Simulation summary

Q: What does r2SCAN+rVV10 with HSE06 band edges give for a NdMg$_2$(100)/CdGeAs$_2$(101) Schottky contact (remark: this method failed a lab check: a barrier's change between two metals on one substrate; 4f levels left out)?
A: The electron barrier is 0.20 eV and the hole barrier is 0.26 eV.